Compound  Space group  Case  Method  Remark  Result
Cr₂Co₃Ir₃  #6  -  DFT-r2SCAN  -  Cr-projected spin moment magnitude from a calculation with spin-orbit coupling 2.61 μB; Co-projected spin moment magnitude from a calculation with spin-orbit coupling 1.90 μB; Ir-projected spin moment magnitude from a calculation with spin-orbit coupling 0.53 μB; net μ_spin (SOC) 1.42 μB per formula unit
GaO  #92  -  DFT-r2SCAN  -  C11 113 GPa; C12 89.2 GPa; C13 81.2 GPa; C33 213 GPa; C44 44.5 GPa; C66 62.9 GPa
Cmcm CaSO4(001) on P63/mmc LiO(0001)  -  -  r²SCAN+rVV10 with HSE06 band edges  -  VBM of the film relative to the substrate -3.18 eV; CBM of the film relative to the substrate 0.68 eV
Zn₃GaCr₈S₁₆  #160  T = 300 K  DFT-r2SCAN  -  frequency at 50% cumulative lattice thermal conductivity for 100 nm grains 79 cm^-1; frequency at 90% cumulative lattice thermal conductivity for 100 nm grains 174 cm^-1
Ga1.792Al0.208O3  C2/m  random alloy  DFT-r2SCAN  -  average Ga–O bond length 1.93 Å; average Al–O bond length 1.89 Å
Al₄S₄TeSe  #8  -  DFT-r2SCAN  doubtful: it includes the strain energy of another functional's geometry  ΔEf -1.03 eV atom⁻¹
IrSbSe  #29  121Sb nuclear gamma resonance (NGR) spectrum  DFT-r2SCAN  -  isomeric shift of Sb referred to InSb 0.48 mm/s; Sb quadrupole coupling constant -16.67 mm/s; Vzz at the Sb nucleus 38.0 ×10²¹ V/m²; ηQ(Sb) 0.04
Sc3In3ZrSe8  R-3m  Zr vacancy, in the growth that favours it most  r²SCAN+rVV10 with HSE06 band edges  further charges may be stable  formation energy (EF = Eg/2) 1.62 eV